Calculated properties

Formula & Symmetry & Functional & V/N [Å³ per atom] \\
\hline
V$_2$PuRb$_3$O$_8$ & P$\bar{3}$m1 & r2SCAN+U & 18.1 \\
Y4SiGeS2 & Cmmm & PET-MAD-S 1.6 (machine-learned potential) & 23.5 \\
ordered AuAlSe$_{0.5}$S$_{1.5}$ & P1 & SevenNet-0 (machine-learned potential) & 20.1 \\
Mg$_5$CaSb$_4$ & P$\bar{3}$m1 & MS1 & 27.6 \\
ordered CuIn$_{0.5}$Al$_{0.5}$Se$_{1.5}$S$_{0.5}$ & P1 & r²SCAN & 22.1 \\
TlAgCeCl6 & P-31c & r2SCAN+rVV10 & 30.7 \\
Zr3NiRh2 & Cmmm & r²SCAN & 17.2 \\
CoLi$_2$O$_2$ & P$\bar{3}$m1 & HSE06 & 8.5 \\